DFT results

compound  symmetry  functional  result
K6OS2  P-3m1  AM05  unit-cell volume (Z = 1) 243.0 Å³; volume per atom 27.00 Å³
IrPd  P-3m1  LDA  volume of the unit cell (Z = 3) 83.77 Å³
Rb3NpBr6  P21/c  r²SCAN+U  cell volume V 819.4 Å³; number of formula units Z 2; volume per atom 40.97 Å³
V2Se5  Pmmn  rev-vdW-DF2  conventional cell volume 399.5 Å³; number of atoms in the cell 14
Cd3SnTe  P3m1  r²SCAN+rVV10  conventional cell volume (5 atoms) 138.2 Å³
ZrPd6Au2  C2/m  PBEsol  unit cell volume (18 atoms) 280.7 Å³
K2Cu2Si3C  I4mm  r2SCAN  cell volume (16 atoms) 550.2 Å³
Nb4H3S8  P-6m2  r²SCAN+rVV10  unit cell volume (15 atoms) 242.2 Å³